Crystal & Space group & Case & Method & Longest distance from Sb to its first shell of neighbours [Å] & Mean transverse strain [%] \\
\hline
Hf3ZrNi4Ga2Sb2 & C2 & -2.4% uniaxial strain along [001] & DFT-HSE06 & 2.567 & 0.601 \\